Calculations on Cr3Si-type V3Ni with PBEsol+DMFT at 600 K with a fixed double counting yield a magnetic-ion PDOS normalized to the total DOS at the poorer DMFT gap edge (0 when the gap is absent or determined by a wide band) of 0.00 % and an electronic heat capacity coefficient by DMFT of 17.84 mJ/(mol K²).
Calculations on Y5Ni2Bi [I4/mcm] with PBEsol+DMFT at 600 K with a fixed double counting yield a magnetic-ion PDOS normalized to the total DOS at the poorer DMFT gap edge (0 when the gap is absent or determined by a wide band) of 0.00 % and an electronic heat capacity coefficient by DMFT of 18.96 mJ/(mol K²).
With PBEsol+DMFT at 600 K with a fixed double counting, we obtain for CoRh2 [Cm] a magnetic-ion PDOS normalized to the total DOS at the poorer DMFT gap edge (0 when the gap is absent or determined by a wide band) of 0.00 % and an electronic heat capacity coefficient by DMFT of 32.52 mJ/(mol K²).
With r²SCAN+DMFT at 600 K with a fixed double counting, we obtain for Co4Ge5 [Pnma] a magnetic-ion PDOS normalized to the total DOS at the poorer DMFT gap edge (0 when the gap is absent or determined by a wide band) of 0.00 % and an electronic heat capacity coefficient by DMFT of 17.1 mJ/(mol K²).
With PBEsol+DMFT at 600 K with a fixed double counting, we obtain for TaNiB [Pnma] (double counting: fixed, bands: pbesol, kelvin: 600) a magnetic-ion PDOS normalized to the total DOS at the poorer DMFT gap edge (0 when the gap is absent or determined by a wide band) of 0.00 % and an electronic heat capacity coefficient by DMFT of 0.6 mJ/(mol K²).
With PBEsol+DMFT at 600 K, we obtain for cubic SrRuO3 [Pm-3m] (double counting: following, bands: pbesol, kelvin: 600) a magnetic-ion PDOS normalized to the total DOS at the poorer DMFT gap edge (0 when the gap is absent or determined by a wide band) of 0.00 % and an electronic heat capacity coefficient by DMFT of 39.0 mJ/(mol K²). As measured, SrRuO3 (Pnma) has a Sommerfeld coefficient of 33 mJ/(mol K²).
With PBEsol+DMFT at 600 K with a fixed double counting, we obtain for TiV4CrGa2 [P4_2/mcm] (double counting: fixed, bands: pbesol, kelvin: 600) a magnetic-ion PDOS normalized to the total DOS at the poorer DMFT gap edge (0 when the gap is absent or determined by a wide band) of 0.00 % and an electronic heat capacity coefficient by DMFT of 48.8 mJ/(mol K²).
Calculations on FeAlSi [Fdd2] with PBEsol+DMFT at 600 K with a fixed double counting yield a magnetic-ion PDOS normalized to the total DOS at the poorer DMFT gap edge (0 when the gap is absent or determined by a wide band) of 0.00 % and an electronic heat capacity coefficient by DMFT of 13.8 mJ/(mol K²).
With PBEsol+DMFT at 600 K with a fixed double counting, we obtain for NdCoGe [P4/nmm] (double counting: fixed, bands: pbesol, kelvin: 600) (remark: 4f levels left out) a magnetic-ion PDOS normalized to the total DOS at the poorer DMFT gap edge (0 when the gap is absent or determined by a wide band) of 0.00 % and an electronic heat capacity coefficient by DMFT of 18.9 mJ/(mol K²).
Calculations on YFe2B2 [I4/mmm] (double counting: fixed, bands: pbesol, kelvin: 600) with PBEsol+DMFT at 600 K with a fixed double counting yield a magnetic-ion PDOS normalized to the total DOS at the poorer DMFT gap edge (0 when the gap is absent or determined by a wide band) of 0.00 % and an electronic heat capacity coefficient by DMFT of 23.5 mJ/(mol K²).
Calculations on Y6Fe3Ni [Cm] (double counting: fixed, bands: r2scan, kelvin: 600) with r²SCAN+DMFT at 600 K with a fixed double counting yield a magnetic-ion PDOS normalized to the total DOS at the poorer DMFT gap edge (0 when the gap is absent or determined by a wide band) of 0.00 % and an electronic heat capacity coefficient by DMFT of 50 mJ/(mol K²).
Calculations on D022 TiAl3 [I4/mmm] with r²SCAN+DMFT at 600 K with a fixed double counting yield a magnetic-ion PDOS normalized to the total DOS at the poorer DMFT gap edge (0 when the gap is absent or determined by a wide band) of 0.00 % and an electronic heat capacity coefficient by DMFT of 4.08 mJ/(mol K²).